Calculated properties

a-Ti₂Y₂O₇/Si interface / dielectric-dependent PBE0 (remark: a learned potential made the glass; this method failed its lab check) / calculated insulator gap: 5.221 eV
CdMn₂I₆ (C2/m) / r2SCAN+U+rVV10 / hole density of states mass: 5.3 m_e / effective density of valence states at 300 K: 3e+20 per cm³ / distance to the next valence band of its spin: 0.00 eV
cubic SrCl₂(111)/orthorhombic ScAlN₂(010) [wurtzite (10-10)], fit 3 / r2SCAN+rVV10 / work of separation: 0.762 J/m² / shortest distance across: 2.55 Å / interface dipole: 1.64 eV
Y₂NiRuZn (Imm2) / r2SCAN / interband ε2 (3 eV): 16 / interband ε2 (5 eV): 5.7
wurtzite CdTe (P6₃mc), V_Cd defect, in the growth limit that most favours this defect / r2SCAN+rVV10 with HSE06 band edges (remark: further charges may be stable) / formation energy with Fermi level at valence band top (charge +2): 1.76 eV / formation energy with Fermi level at valence band top (charge 0): 1.88 eV / formation energy with Fermi level at valence band top (charge -1): 2.04 eV / formation energy with Fermi level at valence band top (charge -2): 2.72 eV
NaNd₃GeS₇ (P6₃) / r2SCAN / highest polar longitudinal frequency: 436 cm-1
BaAu2Sn (R-3m) / r2SCAN / resistivity times mean free path along worst axis: 131 ×10⁻¹⁶ Ω m²
MgGa₃ (Pm3̄m) / r2SCAN / plasma frequency: 9.70 eV / rms Fermi velocity: 14.0 ×10⁵ m/s / resistivity times mean free path: 7.78 ×10⁻¹⁶ Ω m²
CrVWO₆ (P3̄1c) / r2SCAN+U / net moment: 0.56 μB per atom
I4/mmm ZrH2(112) on Ima2 Ca2Al2O5(110) / r2SCAN+rVV10 (remark: this method failed a lab check: work of separation) / work of separation: 1.83 J/m²
YRu₂Ga₃ (P6/mmm) / PET-MAD-S 1.6 (machine-learned potential) / lowest optical phonon at the zone centre (negative if imaginary): 101.5 cm⁻¹
CoVAsO₆ (P3̄1c) / r2SCAN+U and HSE06 (remark: has imaginary modes) / electronic permittivity: 5.69 / refractive index: 2.39 / birefringence: 0.390 / reflectance below the gap: 0.168 / electronic polarisability: 13.1 Å³ per formula unit / highest polar longitudinal frequency: 771 cm-1
LaNi₂Si₂ (P4/nmm) / r2SCAN / plasma frequency: 4.33 eV / rms Fermi velocity: 4.24 ×10⁵ m/s / resistivity times mean free path: 11.7 ×10⁻¹⁶ Ω m² / lowest plasma frequency: 2.81 eV / highest plasma frequency: 4.92 eV / resistivity times mean free path along best axis: 9.20 ×10⁻¹⁶ Ω m²
BaMoO4 (I41/amd) / r2SCAN / mean on site force constant (Ba): 101 N/m / mean on site force constant (Mo): 983 N/m / mean on site force constant (O): 244 N/m
TiH2 on c-BN(001) / r2SCAN / interface energy: 2.72 J/m²
BaY (P3̄m1) / HSE03+SOC / calculated band gap: 0.00 eV
monoclinic AlGa₃N₄(010) [wurtzite (11-20)] on a tetragonal BaTiO₃(110) substrate / r2SCAN+rVV10 with HSE06 band edges / valence offset (film less substrate): 1.83 eV / conduction offset (film less substrate): 2.27 eV
Lu2NiO5 (Pbam) / r2SCAN+U / energy of formation: -2.67 eV per atom
Mg₆RhAu₂ (P3̄m1) / r2SCAN / volume: 17.8 Å³ per atom
Ti₄Pd₅Ag (P4/mmm) / r2SCAN / mean Bader basin volume (Ti): 10.6 Å³ / mean Bader basin volume (Pd): 19.4 Å³ / mean Bader basin volume (Ag): 16.4 Å³
XeF₃ (P2₁/c) / r2SCAN + SOC / r2SCAN gap with the coupling: 3.18 eV
ScMg₂Ga₆ (P6/mmm) / r2SCAN / interband ε2 (0.5 eV): 91 / interband ε2 (0.75 eV): 60 / interband ε2 (1 eV): 39 / interband ε2 (1.25 eV): 53 / interband ε2 (1.5 eV): 41 / interband ε2 (2 eV): 33
Ba3CaIr2O9 (C2/c) / r2SCAN / density: 7.42 g/cm³
InGa₂AlSb₄ (P4̄2m) / a fit to the RPA's screening (on r2SCAN's bands) / inverse range of the screening: 1.14 Å⁻¹
Sr₅Zn (P4/mmm) / r2SCAN / field gradient's asymmetry (Zn): 0.00
PtOF₂ (Pca2₁), V_O defect, in equilibrium with the host's decomposition products / r2SCAN+rVV10 with HSE06 band edges / formation energy with Fermi level at valence band top (charge -1): 3.96 eV / formation energy with Fermi level at valence band top (charge -2): 6.59 eV
Ir2Si3 (R-3c) / the RPA on formation and cohesion (on r2SCAN's orbitals) / cohesive energy by the RPA: 5.91 eV per atom / formation energy by the RPA: -0.33 eV per atom
NaLiGa₂Se₄ (I4̄) / r2SCAN / lowest optical phonon at the zone centre (negative if imaginary): 63.33 cm⁻¹ / mean electronic relative permittivity: 5.091 / long-wavelength refractive index (mean over directions): 2.256 / birefringence (extraordinary less ordinary index): 0.050
K₃As (P6₃/mmc) / r2SCAN+rVV10 shifted to the HSE06 gap / refractive index at 589 nm (across c): 3.21 / refractive index at 589 nm (along c): 3.30
MnIrCoGe (F4̄3m), at a pressure of 12 GPa / r2SCAN / net moment: 1.25 μB per atom
PdSbO₄ (I4₁md) / r2SCAN / log moment slope with log volume: 0.05 / hydrostatic bulk modulus: 192 GPa
Tl4PbTe3 (I4/mcm) / r2SCAN+rVV10 / elastic constant (C11): 57.7 GPa / elastic constant (C12): 23.3 GPa / elastic constant (C13): 21.5 GPa / elastic constant (C33): 51.0 GPa / elastic constant (C44): 19.2 GPa / elastic constant (C66): 18.2 GPa